MgHg<sub>3</sub>S<sub>2</sub>Te<sub>2</sub> (No. 160) / r2SCAN meta-GGA / cell volume (hexagonal axes, 24 atoms) 711.7 Å³
ZrIr<sub>2</sub>Zn (No. 123) / vdW-DF2 / cell volume 67.76 Å³ / number of formula units Z 1